DFT results

Within r2SCAN+rVV10, Fe3Al2Si4 (010) (Cmcm) on cadmium sulfide (110) (F-43m) (remark: this method failed a lab check: work of separation) is found to have an ideal work of separation (W_sep) of 1.61 J/m².
Within r2SCAN+rVV10, copper (100) (Fm-3m) on zinc thiogallate (100) (I-4) (remark: this method failed a lab check: work of separation) is found to have an ideal work of separation (W_sep) of 1.32 J/m².
Within r2SCAN+rVV10, R3m GeTe(11-20) on Ia-3 Y2O3(110) is found to have an ideal work of separation (W_sep) of 0.795 J/m², a minimum distance across the interface d_min of 1.84 Å and an interface dipole barrier of 1.96 eV.
Within r2SCAN+rVV10, barium iodide (001) (Pnma) on alumina (01-12) (R-3c), coincidence cell 2 is found to have an ideal work of separation (W_sep) of 0.593 J/m², a minimum distance across the interface d_min of 2.72 Å and an interface dipole barrier of -0.403 eV.
copper tantalum selenide (110) (P-43m) on gallium arsenide (110) (F-43m) was studied in r2SCAN+rVV10, where its ideal work of separation (W_sep) equals 0.764 J/m², its minimum distance across the interface d_min equals 2.30 Å and its interface dipole barrier equals -0.202 eV.
P-1 HfZrO4(001) [baddeleyite (001)] on P4/nmm SnO(001) was studied in r2SCAN+rVV10, where its ideal work of separation (W_sep) equals 0.78 J/m², its minimum distance across the interface d_min equals 3.03 Å and its interface dipole barrier equals 0.69 eV.
Within r2SCAN+rVV10, Pm-3m RbHgF3(100) on R-3c GaBO3(10-14) is found to have an ideal work of separation (W_sep) of 1.29 J/m², a minimum distance across the interface d_min of 1.88 Å and an interface dipole barrier of -2.48 eV.
Pm-3m BaZrO3(110) on Pnma LaInO3(001) was studied in r2SCAN+rVV10, where its ideal work of separation (W_sep) equals 2.89 J/m², its minimum distance across the interface d_min equals 2.11 Å and its interface dipole barrier equals 0.101 eV.